According to r2SCAN, AlIr2TaLa (I-4m2, tetragonal) has a volume-normalised absorption cross-section of a small spherical particle in water over 400–700 nm of 14 μm²/μm³ and a volume-normalised absorption cross-section of a small spherical particle in water over 700–1350 nm of 6.1 μm²/μm³.
At the r2SCAN level, Fe32AsS31 (P4mm, tetragonal) shows a net magnetic moment μ of 0.02 μB/atom.
At the r2SCAN level, NbCoGa2 (P4/mmm) (-3% uniaxial strain along [100]) shows a frequency of the lowest Γ-point optical mode (negative values denote imaginary frequencies) of 117.1 cm⁻¹.
At the PBEsol level, Ru2CuIr2Co2 (Pm, monoclinic) (on the lattice of Co2Ni2CuRu2) shows a N(E) within ~0.4 eV of EF of 1.024 states/eV per atom, a spin polarization P close to the Fermi level of -13.48 % and a largest atomic spin magnetic moment of 1.615 μ_B.
At the HSE06 level, diffusion of Zr-site Ga via Zr vacancies in monoclinic ZrO2 (net charge -5) (remark: The guest and the vacancy have formal charges of one sign, so they may repel, and be kept together only by the definition) shows an energy barrier for migration along [0 1 0] of 2.60 eV and an energy of the highest saddle point for an impurity jump of 1.27 eV.
At the DD-RSH-CAM level, InScO2ClBr (Pmm2, orthorhombic) shows a calculated band gap of 5.21 eV.
According to SevenNet-l3i5+D3(BJ) (machine-learned potential), Pt2SnO6 (C2/m, monoclinic) has a frequency of the lowest Γ-point optical mode (negative values denote imaginary frequencies) of 63.70 cm⁻¹.
At the optB88-vdW level, 3R-WS2 (R3m) (-0.8% uniaxial strain along [1-100]) shows an E_strain of 0.841 meV/atom and a σ (uniaxial, tension positive) of -1.849 GPa.
At the r2SCAN+rVV10 level, sulvanite-type TaCu3Te4 shows a vibrational free energy at 50 K of 23 meV/atom, a vibrational free energy at 100 K of 18 meV/atom, a vibrational free energy at 200 K of -7 meV/atom, a vibrational free energy at 298 K of -43 meV/atom, a vibrational free energy at 600 K of -197 meV/atom and a vibrational free energy at 1000 K of -462 meV/atom.
At the PBEsol level, GeSiO4 (I41md) (+2% uniaxial strain along [110], other dimensions held) shows a calculated band gap of 2.82 eV.
At the r2SCAN+rVV10 with HSE06 band edges level, Fm-3m Co(110) on F-43m CdSe(110) (remark: this method failed a lab check: a barrier's change between two metals on one substrate) shows a Schottky barrier height for electrons of -0.298 eV and a Schottky barrier height for holes of 1.69 eV.
According to r2SCAN, Au4Ca5 (P2_1/c, monoclinic) has a Drude plasma frequency of 2.86 eV, a √⟨v_F²⟩ of 3.98 ×10⁵ m/s, a λ × ρ0 of 26.1 ×10⁻¹⁶ Ω m², a ħω_p,min of 2.57 eV, a maximum plasma energy ħω_p of 3.11 eV and a ρ × λ (best axis) of 23.6 ×10⁻¹⁶ Ω m².
At the r2SCAN level, Co2Sc (1 1 0) (Fd-3m, cubic) (terminated by Co over ScCo) shows a WF of 4.00 eV.
According to PET-MAD-S 1.6+D3(BJ) (machine-learned potential), Cu2In2S3Te (C2) has a frequency of the lowest Γ-point optical mode (negative values denote imaginary frequencies) of 59.91 cm⁻¹.
According to r2SCAN, Cu4MgSc (F-43m, cubic) has a Drude plasma frequency of 4.90 eV, a √⟨v_F²⟩ of 5.45 ×10⁵ m/s and a λ × ρ0 of 11.8 ×10⁻¹⁶ Ω m².
According to r2SCAN, SrIr6Si4 (P-6m2) has a modulus of rigidity of 113 GPa, an E of 293 GPa, a Poisson's coefficient ν of 0.30, a mass density of 13.7 g/cm3, a K of 240 GPa and an elastic anisotropy (universal index) of 0.03.